Computed values

formula; symmetry; case; theory; result
AsSeCl; C2/m; at 1 GPa; HSE06+D3(BJ); atomic volume 23 Å³ per atom
Ba4CaZr5O15; Cmmm; -; r²SCAN shifted to the HSE06 gap; "n_∞ 2.03; ion-clamped dielectric constant 4.11; refractive index n (λ = 589 nm) 2.07; birefringence in the long-wavelength limit 0.001; birefringence (λ = 589 nm) 0.001; Abbe no. 36"
Ni5SnSi; P4/mmm; -; r2SCAN; electronic DOS at the Fermi energy 0.18 per eV per atom
Mg2ZnSe2S; Cmc21; V_Mg, in the growth environment that most promotes this defect; r²SCAN with HSE06 band edges; "formation energy at the VBM for charge state +4 1.44 eV; formation energy at the VBM for charge state +3 0.84 eV; formation energy at the VBM for charge state +2 0.73 eV; formation energy at the VBM for charge state +1 2.12 eV; formation energy at the VBM for charge state 0 2.77 eV; formation energy at the VBM for charge state -1 3.33 eV"
ZnBe3Se4; P-43m; interstitial H, in the growth that favours it most; r²SCAN with HSE06 band edges; formation energy for E_F in the middle of the band gap 2.23 eV
Ga2As2H2ICl; Pm; -; r²SCAN with independent particles and HSE06's gap; "variation of the optical absorption onset with polarisation 1.86 eV; IPA optical dielectric constant 5.76; photovoltaic efficiency limit for an absorber thickness of 500 nm 24.1 %; absorption coefficient at 589 nm 2.89 per μm"
MgV4O10; P-1; -; r²SCAN+U; "average Bader charge of Mg 1.77 e; average Bader charge of V 2.27 e; average Bader charge of O -1.09 e"
Cu (100) [Fm-3m] covered by Y3Ge5 (011) [Fdd2]; -; -; r²SCAN+rVV10; "ideal work of separation 2.32 J/m²; minimum atom–atom distance between film and substrate 2.34 Å; contact potential difference -0.154 eV"
SrCa2MgF8; P2/m; -; HSE06; "ion-clamped dielectric constant 2.10; refraction index 1.45; refractive index anisotropy (Δn) 0.006; sub-bandgap reflectance 0.034; electronic polarizability volume 10.2 Å³ per formula unit"
BiMg2RhO6; R3; -; r2SCAN; formation energy -1.8 eV/atom
SrSnGe; P3m1; -; r2SCAN; "first-neighbor distance r(Sn–Ge) 2.75 Å; first-neighbor distance r(Sr–Ge) 3.14 Å"
Rb2Tl2PdO6; C2/m; -; r2SCAN; "mean on-site force constant Φ_ii of Rb 50 N/m; mean on-site force constant Φ_ii of Tl 199 N/m; mean on-site force constant Φ_ii of Pd 569 N/m; mean on-site force constant Φ_ii of O 153 N/m"